Calculated properties

Crystal	Space group	System	Theory	Remark	Result
Pt6PbAl	P4/mmm	-	PBEsol	-	cell volume per atom 16 Å³/atom
CsLa2CuSeS3	Cmcm	-	r²SCAN+rVV10	-	electron effective mass 0.85 m_0
YInTeO6	P312	-	r2SCAN	-	principal component of the electric field gradient at the yttrium site -1.60 ×10²¹ V/m²; η of the EFG at Y 0.00; principal component of the electric field gradient at the indium site 7.37 ×10²¹ V/m²; η of the EFG at In 0.00; absolute value of the nuclear quadrupole coupling constant of indium 138 MHz; maximum indium nuclear quadrupole resonance (NQR) frequency 22.9 MHz
Cs2MnGaH6	P-3m1	-	r²SCAN shifted to the HSE06 gap	-	photon energy hν at the 1 per micron onset of direct absorption 3.13 eV; computed absorption threshold measured from the band-gap energy 0.14 eV; photon energy hν at the 10 per micron onset of direct absorption 3.52 eV; direct-transition absorption coefficient α(589 nm) 0.00 per μm; maximum theoretical PV efficiency for a 0.5-micrometer-thick absorber (direct absorption only) 3.2 %
P-6m2 LiPd(0001) on P63/mmc CuS(0001), fit 2	-	-	r²SCAN+rVV10	-	work per unit area to separate the interface into two free surfaces 4.18 J m-2; shortest film–substrate distance 2.14 Å; V_CPD -0.0241 eV
ZrRh4Zn2Ge	P4/mmm	-	HSE06	-	computed electronic band gap 0.0 eV
GeIrSe	P21	F on Se's site, site 2a at 0.34 0.26 0.94, in the growth that favours it most	r²SCAN with HSE06 band edges	-	E_form at the VBM (q = +1) 1.07 eV; E_form at the VBM (q = 0) 1.62 eV; E_form at the VBM (q = -1) 2.28 eV
Li2FeV(P2O7)2	P1	-	r²SCAN+U	-	net magnetic moment μ 0.1 μB per atom
Ti6CoNi	I4/mmm	-	r2SCAN	-	incompressibility 127 GPa
Sr13Al6Ge8O	C2/m	-	r2SCAN	-	density of states at the Fermi level 0.23 per eV per atom
Y2ZrIn	P4/mmm	-	r2SCAN	-	average volume of yttrium atoms by Bader partitioning 19.9 Å^3; average volume of zirconium atoms by Bader partitioning 29.5 Å^3; average volume of indium atoms by Bader partitioning 38.1 Å^3
SrYCuTe2S	Cmcm	-	r²SCAN+rVV10	-	m*h,a 0.28 m_0; hole effective mass along the b axis 0.61 m_0; mh* along c 2.6 m_0
Sr3CaGe2	Ibam	(011) surface, ending in Ge over Sr, from the bulk band edges	HSE06	-	surface ionization potential 3.6 eV
wurtz-kesterite Li2ZnGeSe4	-	at 600 K	r2SCAN	-	frequency ω at which the normalized cumulative κL of 100 nm grains reaches 50% 37 1/cm; frequency ω at which the normalized cumulative κL of 100 nm grains reaches 90% 82 1/cm
MoCr3Ga2C2	P3m1	-	r2SCAN	-	Re(ε) at 633 nm 9.6; imaginary part of the dielectric function at 633 nm 21
CrMn2Co	Fm-3m	-	MS-PBEl	doubtful	ΔEf -0.2 eV/atom
non-crystalline Hf0.3Sr0.29Al0.21Ti0.2O1.6	-	-	r²SCAN+rVV10	a learned potential made the glass	density (d) 5.568 g/cm3; Young modulus 95.128 GPa; average coordination number of the cations 5.803; average nearest-neighbor bond length 2.185 Å; E_form -3.456 eV/atom
MnRuBe4	F-43m	-	r2SCAN	-	volume-normalised absorption cross-section of a small spherical particle in water over 400–700 nm 9.7 μm²/μm³; volume-normalised absorption cross-section of a small spherical particle in water over 700–1350 nm 5.1 μm²/μm³
AgNCO	R-3	at 4 GPa	HSE06+BSE	-	binding energy of the lowest Q = 0 exciton 0.845 eV; first bright exciton energy EX 3.615 eV; real part of the complex refractive index at 589 nm with excitonic effects 2.122
InPaV2O8	I-4	-	r2SCAN	-	E_above_hull 66 meV atom⁻¹; cohesive energy per atom 6.17 eV/atom; theoretical density 6.91 g/cm3; formation enthalpy with spin-orbit coupling -2.771 eV/atom
C12H8CoN2O6	C2/c	-	r²SCAN+rVV10	-	absolute value of the nuclear quadrupole coupling constant of cobalt 106 MHz; maximum cobalt nuclear quadrupole resonance (NQR) frequency 22.6 MHz
Th(SeO3)2	P2_1/c	-	r2SCAN	-	hole Fröhlich coupling constant 5.62; average energy of the polar longitudinal-optic modes 56 meV
VCrCo2	P4/mmm	-	r²SCAN + spin-orbit coupling	-	magneto-crystalline anisotropy energy density K_MCA 0.43 MJ/m³; magnetic anisotropy ΔE 0.042 meV per magnetic atom; magnetocrystalline anisotropy field μ₀H_A 0.89 T; magnetic hardness parameter κ 0.61; theoretical (BH)_max 291 kJ/m³; net spin magnetization 1.21 T
(001)-oriented Hf2Pd surface	I4/mcm	-	r2SCAN	-	E_surf 1.9 J m-2
ZrAu2Al	Immm	-	HSE06	-	electronic density of states near the Fermi level (within about 0.4 eV) 0.263 states/eV per atom
TiTaSn	I4/mmm	-	r2SCAN	-	unscreened free-carrier plasma energy ħω_p 3.08 eV; lowest plasmon frequency 18.10 eV; absorptance averaged over the solar spectrum in the opaque limit 45 %; visible light transmittance of a 10 nm film 28 %; hyperbolic spectral bandwidth Δ(ħω) 0.00 eV; mean imaginary part of the interband dielectric function from 800 to 2500 nm 41
Y36W5SbO72	P-1	-	r2SCAN	the magnetic order is undecided	largest local moment 0.05 Bohr magnetons; volume magnetization μ0M 0.01 T; abs(P(EF)) 65 %
CaPdTe	P6_3/mmc	at 300 K	r2SCAN	-	lattice thermal conductivity 1.2 W/(m·K); lattice thermal conductivity κ_pure of isotopically pure material 1.2 W/(m·K); polycrystalline lattice thermal conductivity (100 nm grain size) 0.98 W/(m·K); thermal diffusivity α (lattice only) 0.70 mm²/s; CV 1.67 MJ/(m³ K); heat-capacity-weighted anharmonic phonon linewidth as a percentage of frequency 5.5
CaCu5Ga2	Immm	-	r2SCAN	-	number of 3d electrons per copper atom in filled states 9.8; barycentre of the filled part of the Cu 3d band referenced to the Fermi energy -3.12 eV; number of 4s electrons per gallium atom in filled states 1.5; barycentre of the filled part of the Ga 4s band referenced to the Fermi energy -6.50 eV; number of 4p electrons per gallium atom in filled states 2.8; barycentre of the filled part of the Ga 4p band referenced to the Fermi energy -2.84 eV
BaAl2Si2O8	P-3	-	r2SCAN	-	B/G ratio 2.34; speed of sound (longitudinal) 6.52 km/s; vt 3.40 km/s; mean sound velocity vm 3.81 km/s; θ_Debye 463 K; lower limit of lattice thermal conductivity 1.2 W/(m·K)
Hf2Si0.5Ni0.5	I4/mcm	configurationally random alloy	r2SCAN	-	ΔEf -0.5 eV/atom
C2H7NO2S	P2_1/c	-	r²SCAN+rVV10	-	principal component of the electric field gradient at the nitrogen site -9.85 ×10²¹ V/m²; η of the EFG at N 0.35; absolute value of the nuclear quadrupole coupling constant of nitrogen 4.87 MHz; maximum nitrogen nuclear quadrupole resonance (NQR) frequency 4.08 MHz; principal component of the electric field gradient at the sulfur site 2.99 ×10²¹ V/m²; η of the EFG at S 0.79